Crystal, Symmetry, Case, Theory, Result
SrCaVF6, P-31c, -, r²SCAN+U, field gradient Vzz (F) 3.84 ×10²¹ V/m²; field gradient's asymmetry (F) 0.63
wurtz-stannite Cu2HgSe4Si, -, "aluminum dopant on a silicon site, in the growth environment that most promotes this defect", r²SCAN with HSE06 band edges, formation energy with Fermi level in mid gap 0.28 eV